Simulation summary

r2SCAN+rVV10 gives Ba6PtS5 (C2/m, monoclinic) (at 300 K) a lattice thermal conductivity along the a axis within a single 100 nm grain of 2.0 W/(m K), a lattice thermal conductivity along the b axis within a single 100 nm grain of 1.8 W/(m K) and an intragranular κ_lat along the c axis (grain size 100 nm) of 2.1 W/(m K).
MS-PBEl predicts that Mg11MnB4N12 (Cm, monoclinic) (close pair) (remark: doubtful: it includes the strain energy of another functional's geometry) has an E(pair) − E(isolated defects) of -0.724 eV.
r2SCAN+rVV10 gives Fr8Sb2Te (Immm, orthorhombic) an avg. Bader vol. (Fr) of 46.4 Å3, an avg. Bader vol. (Sb) of 67.1 Å3 and an avg. Bader vol. (Te) of 63.9 Å3.
r2SCAN with HSE06 band edges predicts that Ag2AlBSe4 (I-4, tetragonal) has a Fermi-level limit for hole doping measured upward from the top of the valence band of -0.28 eV and a depth of the n-type pinning level below E_C of 1.37 eV.
r2SCAN meta-GGA predicts that Ca2Ta2O7 (calcium pyrotantalate) (Cmcm, orthorhombic) has a B_0 of 150 GPa.
r2SCAN with spin–orbit coupling predicts that valence-band holes in Lu(OH)2Cl (P2_1/m, monoclinic) has a (PF/τ)_max (300 K) of 7.7 ×10¹⁰ W/(m K² s), a (PF/τ)_max (600 K) of 21 ×10¹⁰ W/(m K² s) and a (PF/τ)_max (900 K) of 33 ×10¹⁰ W/(m K² s).
r2SCAN meta-GGA gives Li4SBr2 (P4_122, tetragonal) a formation energy of -1.59 eV atom⁻¹.
Boltzmann equation in r2SCAN, with Zn's mass set to 215.5 gives Zn2Sn2AsP3 (C2) (temperature: 300, mass of: Zn, mass: 215.5) a directionally averaged κ_L at 300 K from the r2SCAN phonon BTE with one element's mass altered of 13.33 W/(m K), a phonon thermal conductivity κ_ph in the highest-κ direction at 300 K, from the Boltzmann equation with r2SCAN and a modified mass for one element of 13.88 W/(m K), a lowest directional κ_L at 300 K (r2SCAN, phonon BTE, mass of one element altered) of 12.62 W/(m K), a ratio of maximum to minimum directional lattice thermal conductivity at 300 K from the Boltzmann transport equation with r2SCAN and an altered atomic mass for one element of 1.10, a direction-averaged κ_L at 300 K without isotope scattering (r2SCAN phonon BTE, modified atomic mass for one element) of 14.48 W/(m K) and a mean relative phonon linewidth at 300 K (BTE, r2SCAN, one element's mass changed) of 0.49 %.
r2SCAN+U gives CrThSbO6 (P-31c, trigonal) a B_0 of 182 GPa.
r2SCAN+rVV10 predicts that Ni2FeSe6 (C2/m, monoclinic) has a minimum nickel–selenium bond distance d_min of 2.37 Å and a minimum iron–selenium bond distance d_min of 2.42 Å.
r2SCAN meta-GGA predicts that Ni12Al3Sb (P4/mmm, tetragonal) has a formation energy of -0.34 eV atom⁻¹.
r2SCAN+rVV10 gives In2Se2S (C2/m, monoclinic) a monolayer thickness t (top to bottom atomic plane) of 7.60 Å, a stacking period per layer in the parent crystal of 10.05 Å and a shortest distance between atoms in adjacent layers of 3.82 Å.
r2SCAN meta-GGA gives calcium carbonate-IIIb a stiffness coefficient c44 of 19.8 GPa, a stiffness coefficient c55 of 35.4 GPa, a stiffness coefficient c66 of 38.7 GPa, a stiffness coefficient c14 of 6.5 GPa, a stiffness coefficient c15 of -26.2 GPa and a stiffness coefficient c16 of -24.8 GPa.
r2SCAN meta-GGA predicts that a randomly mixed alloy of Ti2AlC0.25N0.75 (P6_3/mmc, hexagonal) has a mixing energy per atom (ΔE_mix) of -8.1 meV per atom, a mixing enthalpy interaction parameter of -0.172 eV per shared site, a volumetric mass density of 4.27 g/cm^3 and a volume expansion relative to Vegard's rule of -0.1 %.
r2SCAN meta-GGA gives Ti2Nb4Ni9 (P-1, triclinic) a volumetric mass density of 8.397 g/cm^3, an avg. NN distance r_NN of 2.505 Å, an a-axis length of 5.967 Å, a cell parameter along the b axis of 5.988 Å and a cell parameter along the c axis of 6.935 Å.
DFT-LDA gives AgCuAl4 (P4/mcc, tetragonal) a theoretical E_g of 0.00 eV.
HSE06 hybrid DFT predicts that a randomly mixed alloy of SnS1−xSex (x = 0.375) (Pnma, orthorhombic) has an energy gap to the conduction band edge at the Γ point of 1.41 eV and an energy gap E_g from the VBM to the CB valley at k ≈ (0, 0.49, 0.12) of 1.46 eV.
r2SCAN meta-GGA predicts that Mg4In5Sn2 (P2/m, monoclinic) has a DOS(E_F) (with SOC) of 0.37 per eV per atom.
r2SCAN meta-GGA predicts that Mg2PdZn3 (R-3m, rhombohedral) has a real part of the dielectric constant at a wavelength of 633 nm of -13 and an imaginary permittivity ε″ at 633 nm of 21.
r2SCAN meta-GGA predicts that Co12Rh3Pt (R3m, rhombohedral) has a maximum local magnetic moment of 2.11 μ_B, a saturation magnetisation μ_0M_s of 1.62 T, an abs((N_↑ − N_↓)/(N_↑ + N_↓)) at E_F of 68 % and a ferromagnetic stabilization energy relative to the lowest competing magnetic order of 78 meV per magnetic atom.
r2SCAN+rVV10 gives I-phase copper(I) tetrathiomolybdate (at 300 K) a third-order force as a percentage of the second-order force for classical thermal displacements of 17, a percent of heat-carrying phonon scattering due to four-phonon processes of 10 and a percentage contribution of tunneling to thermal conductivity of 2.
r2SCAN and r2SCAN+rVV10 predicts that MgCd4S5 (I-4) has an ordinary refractive index of 2.244 and an index of refraction for c-polarized light of 2.244.
r2SCAN+rVV10 predicts that LiGeSe (C2/c, monoclinic) has a modulus of elasticity in shear of 21 GPa and a Young modulus of 53 GPa.
r2SCAN+rVV10 predicts that SrAs (P-62m, hexagonal) has an upper limit of the phonon spectrum of 244 1/cm, a centroid of the phonon DOS of 126 1/cm, a Debye temperature from the first moment of the phonon density of states of 243 K, a largest phonon band gap of 21 1/cm, a phonon zero-point energy E_ZP of 23.5 meV per atom and a specific heat c_v at 298 K of 0.297 J/g·K.